DFT results

r²SCAN predicts that Zr3TiN4 [R-3m] has a constant-volume heat capacity at 50 K of 16.0 J/(mol K), a constant-volume heat capacity at 100 K of 60.8 J/(mol K), a constant-volume heat capacity at 200 K of 124.0 J/(mol K), a constant-volume heat capacity at 298 K of 156.8 J/(mol K), a constant-volume heat capacity at 600 K of 187.2 J/(mol K) and a constant-volume heat capacity at 1000 K of 195.2 J/(mol K).
r²SCAN+rVV10 gives Cu(IO3)(OH) [Pnma] a constant-volume heat capacity at 50 K of 23.8 J/(mol K), a constant-volume heat capacity at 100 K of 54.6 J/(mol K), a constant-volume heat capacity at 200 K of 95.9 J/(mol K), a constant-volume heat capacity at 298 K of 121.1 J/(mol K), a constant-volume heat capacity at 600 K of 150.5 J/(mol K) and a constant-volume heat capacity at 1000 K of 161.7 J/(mol K).
r²SCAN predicts that AgCuVO4 [I-4] has a constant-volume heat capacity at 50 K of 38.5 J/(mol K), a constant-volume heat capacity at 100 K of 73.5 J/(mol K), a constant-volume heat capacity at 200 K of 114.1 J/(mol K), a constant-volume heat capacity at 298 K of 136.5 J/(mol K), a constant-volume heat capacity at 600 K of 161.7 J/(mol K) and a constant-volume heat capacity at 1000 K of 169.4 J/(mol K).
r²SCAN gives Ti2Se [Pnnm] a constant-volume heat capacity at 50 K of 10.8 J/(mol K), a constant-volume heat capacity at 100 K of 37.2 J/(mol K), a constant-volume heat capacity at 200 K of 61.2 J/(mol K), a constant-volume heat capacity at 298 K of 68.1 J/(mol K), a constant-volume heat capacity at 600 K of 73.2 J/(mol K) and a constant-volume heat capacity at 1000 K of 74.1 J/(mol K).
r²SCAN predicts that CuZnRhO4 [Imma] has a constant-volume heat capacity at 50 K of 14.7 J/(mol K), a constant-volume heat capacity at 100 K of 48.3 J/(mol K), a constant-volume heat capacity at 200 K of 103.6 J/(mol K), a constant-volume heat capacity at 298 K of 133.7 J/(mol K), a constant-volume heat capacity at 600 K of 162.4 J/(mol K) and a constant-volume heat capacity at 1000 K of 170.1 J/(mol K).
r²SCAN+rVV10 gives Y2SiCl2 [P-3m1] a constant-volume heat capacity at 50 K of 31.5 J/(mol K), a constant-volume heat capacity at 100 K of 76.5 J/(mol K), a constant-volume heat capacity at 200 K of 108.0 J/(mol K), a constant-volume heat capacity at 298 K of 116.5 J/(mol K), a constant-volume heat capacity at 600 K of 122.5 J/(mol K) and a constant-volume heat capacity at 1000 K of 124.0 J/(mol K).
r²SCAN gives PbHo2S4 [Pnma] a constant-volume heat capacity at 50 K of 60.2 J/(mol K), a constant-volume heat capacity at 100 K of 111.3 J/(mol K), a constant-volume heat capacity at 200 K of 152.6 J/(mol K), a constant-volume heat capacity at 298 K of 163.8 J/(mol K), a constant-volume heat capacity at 600 K of 171.5 J/(mol K) and a constant-volume heat capacity at 1000 K of 173.6 J/(mol K).
r²SCAN predicts that AgTiTeO6 [C2/c] has a constant-volume heat capacity at 50 K of 27.0 J/(mol K), a constant-volume heat capacity at 100 K of 66.6 J/(mol K), a constant-volume heat capacity at 200 K of 128.7 J/(mol K), a constant-volume heat capacity at 298 K of 166.5 J/(mol K), a constant-volume heat capacity at 600 K of 206.1 J/(mol K) and a constant-volume heat capacity at 1000 K of 217.8 J/(mol K).
r²SCAN+rVV10 predicts that CdZn3Se4 [P-4m2] has a constant-volume heat capacity at 50 K of 71.2 J/(mol K), a constant-volume heat capacity at 100 K of 136.0 J/(mol K), a constant-volume heat capacity at 200 K of 179.2 J/(mol K), a constant-volume heat capacity at 298 K of 189.6 J/(mol K), a constant-volume heat capacity at 600 K of 196.8 J/(mol K) and a constant-volume heat capacity at 1000 K of 198.4 J/(mol K).
r²SCAN gives CuBSeS [I212121] a constant-volume heat capacity at 50 K of 17.2 J/(mol K), a constant-volume heat capacity at 100 K of 41.2 J/(mol K), a constant-volume heat capacity at 200 K of 68.4 J/(mol K), a constant-volume heat capacity at 298 K of 81.6 J/(mol K), a constant-volume heat capacity at 600 K of 94.4 J/(mol K) and a constant-volume heat capacity at 1000 K of 97.6 J/(mol K).
r²SCAN+rVV10 predicts that Bi8Se7 [P-3m1] has a constant-volume heat capacity at 50 K of 214 J/(mol K), a constant-volume heat capacity at 100 K of 316 J/(mol K), a constant-volume heat capacity at 200 K of 358 J/(mol K), a constant-volume heat capacity at 298 K of 368 J/(mol K), a constant-volume heat capacity at 600 K of 372 J/(mol K) and a constant-volume heat capacity at 1000 K of 374 J/(mol K).
r²SCAN predicts that GaAl3O6 [R-3] has a constant-volume heat capacity at 50 K of 6 J/(mol K), a constant-volume heat capacity at 100 K of 35 J/(mol K), a constant-volume heat capacity at 200 K of 112 J/(mol K), a constant-volume heat capacity at 298 K of 164 J/(mol K), a constant-volume heat capacity at 600 K of 222 J/(mol K) and a constant-volume heat capacity at 1000 K of 239 J/(mol K).
r²SCAN+U predicts that YCo3O6 [C2/m] has a constant-volume heat capacity at 50 K of 13 J/(mol K), a constant-volume heat capacity at 100 K of 46 J/(mol K), a constant-volume heat capacity at 200 K of 121 J/(mol K), a constant-volume heat capacity at 298 K of 172 J/(mol K), a constant-volume heat capacity at 600 K of 225 J/(mol K) and a constant-volume heat capacity at 1000 K of 240 J/(mol K).
r²SCAN gives dolomite-type SrMg(CO3)2 a constant-volume heat capacity at 50 K of 31 J/(mol K), a constant-volume heat capacity at 100 K of 75 J/(mol K), a constant-volume heat capacity at 200 K of 127 J/(mol K), a constant-volume heat capacity at 298 K of 156 J/(mol K), a constant-volume heat capacity at 600 K of 206 J/(mol K) and a constant-volume heat capacity at 1000 K of 230 J/(mol K).
r²SCAN+rVV10 gives Ba2ZrTe2S2 [I4/mmm] a constant-volume heat capacity at 50 K of 82.6 J/(mol K), a constant-volume heat capacity at 100 K of 130.9 J/(mol K), a constant-volume heat capacity at 200 K of 158.9 J/(mol K), a constant-volume heat capacity at 298 K of 167.3 J/(mol K), a constant-volume heat capacity at 600 K of 172.9 J/(mol K) and a constant-volume heat capacity at 1000 K of 173.6 J/(mol K).
In the lab, NiCl2 (R-3m) shows a heat capacity of 71.68 J/(mol K) (298 K). r²SCAN+U+rVV10 predicts that CdCl2-type NiCl2 [R-3m] has a constant-volume heat capacity at 50 K of 14.1 J/(mol K), a constant-volume heat capacity at 100 K of 40.2 J/(mol K), a constant-volume heat capacity at 200 K of 62.7 J/(mol K), a constant-volume heat capacity at 298 K of 69.0 J/(mol K), a constant-volume heat capacity at 600 K of 73.2 J/(mol K) and a constant-volume heat capacity at 1000 K of 74.4 J/(mol K).
r²SCAN+rVV10 predicts that CsBeCl3 [C2/m] has a constant-volume heat capacity at 50 K of 48.0 J/(mol K), a constant-volume heat capacity at 100 K of 76.0 J/(mol K), a constant-volume heat capacity at 200 K of 99.5 J/(mol K), a constant-volume heat capacity at 298 K of 110.0 J/(mol K), a constant-volume heat capacity at 600 K of 120.5 J/(mol K) and a constant-volume heat capacity at 1000 K of 123.0 J/(mol K).
As measured, GeTe (rhombohedral, R3m) has a heat capacity of 51.2 J/(mol K) (300 K). r²SCAN+rVV10 predicts that GeTe [Pnma] has a constant-volume heat capacity at 50 K of 24.6 J/(mol K), a constant-volume heat capacity at 100 K of 39.4 J/(mol K), a constant-volume heat capacity at 200 K of 46.8 J/(mol K), a constant-volume heat capacity at 298 K of 48.4 J/(mol K), a constant-volume heat capacity at 600 K of 49.6 J/(mol K) and a constant-volume heat capacity at 1000 K of 49.8 J/(mol K).
r²SCAN gives Y2CSe [R-3m] a constant-volume heat capacity at 50 K of 20.8 J/(mol K), a constant-volume heat capacity at 100 K of 53.6 J/(mol K), a constant-volume heat capacity at 200 K of 80.8 J/(mol K), a constant-volume heat capacity at 298 K of 90.0 J/(mol K), a constant-volume heat capacity at 600 K of 97.2 J/(mol K) and a constant-volume heat capacity at 1000 K of 98.8 J/(mol K).
r²SCAN gives CoNi7 [P-6m2] a constant-volume heat capacity at 50 K of 32.8 J/(mol K), a constant-volume heat capacity at 100 K of 108.0 J/(mol K), a constant-volume heat capacity at 200 K of 168.0 J/(mol K), a constant-volume heat capacity at 298 K of 184.0 J/(mol K), a constant-volume heat capacity at 600 K of 196.0 J/(mol K) and a constant-volume heat capacity at 1000 K of 198.4 J/(mol K).
r²SCAN+U predicts that Sr2MnTiO6 [Fm-3m] has a constant-volume heat capacity at 50 K of 27 J/(mol K), a constant-volume heat capacity at 100 K of 82 J/(mol K), a constant-volume heat capacity at 200 K of 159 J/(mol K), a constant-volume heat capacity at 298 K of 196 J/(mol K), a constant-volume heat capacity at 600 K of 233 J/(mol K) and a constant-volume heat capacity at 1000 K of 243 J/(mol K).
r²SCAN gives SrPdSn3 [I4mm] a constant-volume heat capacity at 50 K of 65.0 J/(mol K), a constant-volume heat capacity at 100 K of 102.0 J/(mol K), a constant-volume heat capacity at 200 K of 118.0 J/(mol K), a constant-volume heat capacity at 298 K of 121.5 J/(mol K), a constant-volume heat capacity at 600 K of 124.0 J/(mol K) and a constant-volume heat capacity at 1000 K of 124.5 J/(mol K).
r²SCAN+rVV10 gives Tl2SbF5 [Cmcm] a constant-volume heat capacity at 50 K of 84.8 J/(mol K), a constant-volume heat capacity at 100 K of 128.0 J/(mol K), a constant-volume heat capacity at 200 K of 168.0 J/(mol K), a constant-volume heat capacity at 298 K of 183.2 J/(mol K), a constant-volume heat capacity at 600 K of 195.2 J/(mol K) and a constant-volume heat capacity at 1000 K of 197.6 J/(mol K).
r²SCAN predicts that KMoO2(AsO4) [Pnma] has a constant-volume heat capacity at 50 K of 34.2 J/(mol K), a constant-volume heat capacity at 100 K of 80.1 J/(mol K), a constant-volume heat capacity at 200 K of 135.0 J/(mol K), a constant-volume heat capacity at 298 K of 165.6 J/(mol K), a constant-volume heat capacity at 600 K of 203.4 J/(mol K) and a constant-volume heat capacity at 1000 K of 216.0 J/(mol K).
r²SCAN gives LiHoP4O12 [C2/c] a constant-volume heat capacity at 50 K of 41 J/(mol K), a constant-volume heat capacity at 100 K of 108 J/(mol K), a constant-volume heat capacity at 200 K of 212 J/(mol K), a constant-volume heat capacity at 298 K of 279 J/(mol K), a constant-volume heat capacity at 600 K of 380 J/(mol K) and a constant-volume heat capacity at 1000 K of 419 J/(mol K).
r²SCAN+rVV10 gives Sr2P2Se6 [P21/c] a constant-volume heat capacity at 50 K of 95 J/(mol K), a constant-volume heat capacity at 100 K of 163 J/(mol K), a constant-volume heat capacity at 200 K of 211 J/(mol K), a constant-volume heat capacity at 298 K of 229 J/(mol K), a constant-volume heat capacity at 600 K of 244 J/(mol K) and a constant-volume heat capacity at 1000 K of 247 J/(mol K).
r²SCAN predicts that LiScP2O7 [P21] has a constant-volume heat capacity at 50 K of 21 J/(mol K), a constant-volume heat capacity at 100 K of 64 J/(mol K), a constant-volume heat capacity at 200 K of 133 J/(mol K), a constant-volume heat capacity at 298 K of 176 J/(mol K), a constant-volume heat capacity at 600 K of 235 J/(mol K) and a constant-volume heat capacity at 1000 K of 258 J/(mol K).
r²SCAN+rVV10 gives AuAsS [Pca21] a constant-volume heat capacity at 50 K of 23.4 J/(mol K), a constant-volume heat capacity at 100 K of 44.1 J/(mol K), a constant-volume heat capacity at 200 K of 63.0 J/(mol K), a constant-volume heat capacity at 298 K of 69.0 J/(mol K), a constant-volume heat capacity at 600 K of 73.2 J/(mol K) and a constant-volume heat capacity at 1000 K of 74.4 J/(mol K).
r²SCAN+rVV10 predicts that CrTeS4 [P2/m] has a constant-volume heat capacity at 50 K of 25.2 J/(mol K), a constant-volume heat capacity at 100 K of 72.0 J/(mol K), a constant-volume heat capacity at 200 K of 120.0 J/(mol K), a constant-volume heat capacity at 298 K of 135.0 J/(mol K), a constant-volume heat capacity at 600 K of 145.8 J/(mol K) and a constant-volume heat capacity at 1000 K of 148.2 J/(mol K).
r²SCAN+U predicts that YWO4 [C2] has a constant-volume heat capacity at 50 K of 16.8 J/(mol K), a constant-volume heat capacity at 100 K of 47.4 J/(mol K), a constant-volume heat capacity at 200 K of 91.2 J/(mol K), a constant-volume heat capacity at 298 K of 114.0 J/(mol K), a constant-volume heat capacity at 600 K of 138.6 J/(mol K) and a constant-volume heat capacity at 1000 K of 145.2 J/(mol K).
r²SCAN+rVV10 predicts that YBr3 [R-3] has a constant-volume heat capacity at 50 K of 49.6 J/(mol K), a constant-volume heat capacity at 100 K of 77.6 J/(mol K), a constant-volume heat capacity at 200 K of 92.8 J/(mol K), a constant-volume heat capacity at 298 K of 96.4 J/(mol K), a constant-volume heat capacity at 600 K of 98.8 J/(mol K) and a constant-volume heat capacity at 1000 K of 99.6 J/(mol K).
r²SCAN+rVV10 predicts that AgGaTe2 [R3m] has a constant-volume heat capacity at 50 K of 50.4 J/(mol K), a constant-volume heat capacity at 100 K of 78.8 J/(mol K), a constant-volume heat capacity at 200 K of 93.6 J/(mol K), a constant-volume heat capacity at 298 K of 96.8 J/(mol K), a constant-volume heat capacity at 600 K of 99.2 J/(mol K) and a constant-volume heat capacity at 1000 K of 99.6 J/(mol K).